Q: What does TM give for BiIn3Te4 in I4/mmm, tetragonal (remark: doubtful: it includes the strain energy of another functional's geometry)?
A: The E_f is -0.23 eV/atom.

Q: What does r²SCAN give for FeTe in Cmcm (remark: doubtful: it includes the strain energy of another functional's geometry)?
A: The E_f is 0.27 eV/atom.

Q: What does optB86b-vdW give for orthorhombic arsenic anhydride?
A: The E_f is -1.18 eV/atom.
In the lab, it shows a formation enthalpy of -1.37 eV/atom (298 K).

Q: What does r²SCAN give for Y2AgSn in Amm2?
A: The E_f is -0.60 eV/atom.